Calculated properties

At the N12-SX level, triclinic BrCl3CsOV (P1) (+2% (100) biaxial strain) shows a calculated minimum direct band gap of 2.250 eV.
According to r2SCAN+D3(BJ), monoclinic C2F6Se (P21/m) (at a pressure of 1.5 GPa) has a calculated minimum direct band gap of 3.267 eV.